Formula; Symmetry; Functional; Remark; Refractive index; n_max − n_min; measured
KIO4; I41/a; r²SCAN; of the electrons alone, at long wavelengths; 1.63; 0.0321; refractive index = 1.63 (at 589 nm)